Calculated properties

compound	space group	system	method	Ce³⁺ Stokes shift [eV]
gamma-Ca₂SiO₄	Pnma	site: Ca1	r2SCAN+U ΔSCF	0.47